When Cu3Fe4ScO12 (space group Im-3) is calculated with r2SCAN+U, the net magnetic moment is 0.00 μB/formula unit.

We ran r2SCAN on Al<sub>3</sub>Ba<sub>4</sub>B<sub>3</sub>O<sub>13</sub> (space group P-43n, No. 218) and found that its net moment per formula unit is 0.00 μB.

We ran PBE on 3C-barium ruthenium trioxide (remark: doubtful) and found that its magnetic moment is 1.92 μB/formula unit.

We ran PBEsol on EuSrAsI (space group R3m) (remark: another spin order may be lower) and found that its total magnetic moment is 6.99 μB/formula unit.

When Ca2Hf3O8 (space group C2/m) is calculated with HSE06, the total magnetic moment is 0.00 μB/formula unit.

We ran PBEsol on TiAg8 (space group I4/mmm) (remark: another spin order may be lower) and found that its magnetic moment per formula unit is 1.22 μB.

We ran r2SCAN on Mn<sub>5</sub>Ge<sub>3</sub> (space group I4/mcm, No. 140) and found that its total spin moment is 0.00 μB/formula unit.

We ran r2SCAN on copper silver sulfide (space group Cmcm, No. 63) and found that its net magnetisation per formula unit is 0.00 μ_B.

We ran r2SCAN+rVV10 on CoPbIO<sub>6</sub> (space group P312, No. 149) and found that its net magnetisation per formula unit is 0.00 μ_B.

When Ni3Pt2 (space group P4mm) is calculated with r2SCAN, the total magnetic moment per formula unit is 3.23 μB.

We ran r2SCAN on Ga<sub>3</sub>Ca<sub>3</sub>Ge<sub>2</sub>SbO<sub>14</sub> (space group P321, No. 150) and found that its net moment is 0.00 μB/formula unit.

When Nd<sub>3</sub>SrTe<sub>4</sub> (space group Pm-3m, No. 221) is calculated with r2SCAN (remark: 4f moments left out), the magnetic moment per formula unit is 0.00 μB.

When Ga<sub>2</sub>InGe<sub>3</sub> (space group P6/mmm, No. 191) is calculated with r2SCAN, the magnetic moment is 0.00 μB per formula unit.

We ran PBEsol on GaCoRhTi (space group F-43m, No. 216) (remark: other calculations of this phase find no net moment) and found that its net moment per formula unit is 0.87 μB.

When HfSi<sub>3</sub> (space group Cmcm, No. 63) is calculated with r2SCAN, the total spin moment is 0.00 μB/formula unit.

When Zr2SnN (space group P63/mmc) is calculated with r2SCAN, the total spin moment per formula unit is 0.00 μB.

We ran r2SCAN on LiEuYS3 (space group C2/m) and found that its net magnetisation per formula unit is 0.00 μ_B.

When Ra2LaMoO6 (space group C2/m) is calculated with r2SCAN+U, the magnetic moment per formula unit is 0.00 μB.

We ran r2SCAN on ZrFe<sub>2</sub>BaO<sub>6</sub> (space group P4/mmm, No. 123) (remark: doubtful; another spin order may be lower) and found that its total moment μ<sub>tot</sub> is 7.86 μB per formula unit.

We ran r2SCAN on Mn<sub>6</sub>Ca<sub>3</sub>NaO<sub>16</sub> (space group Cm, No. 8) (remark: the magnetic order is undecided) and found that its magnetic moment is 11.00 μB/formula unit.

We ran HSE06 on CaSrSe<sub>2</sub> (space group I4<sub>1</sub>/amd, No. 141) and found that its net moment per formula unit is 0.00 μB.

We ran HSE06 on PbCu2SiS4 (space group No. 152) and found that its net moment is 0.00 μB/formula unit.

When copper(II) aluminate (space group Fd-3m, No. 227) is calculated with vdW-DF3-opt2, the magnetic moment per formula unit is 1.00 μB.

We ran PBEsol on WTa<sub>14</sub>Ti (space group Cmmm, No. 65) and found that its magnetic moment per formula unit is 0.00 μB.